Compound  Space group  Functional  Result
cubic perovskite PbSnO3  Pm-3m  DFT (r2SCAN)  unit cell volume 67.96 Å³; number of atoms in the cell 5; volume per atom 13.59 Å³
Ti3V3C4Si2  P3m1  SevenNet-l3i5 (machine-learned potential)  unit cell volume (12 atoms) 135.2 Å³
orthorhombic platinum nickel silicide (PtNiSi<sub>2</sub>)  Pmc2<sub>1</sub>  SevenNet-l3i5 (machine-learned potential)  volume of the unit cell (8 atoms) 109.4 Å³
monoclinic La<sub>6</sub>As<sub>2</sub>SbBi<sub>3</sub>  C2/m  PET-MAD-S 1.6 (machine-learned potential)  cell volume (Z = 2) 812.2 Å³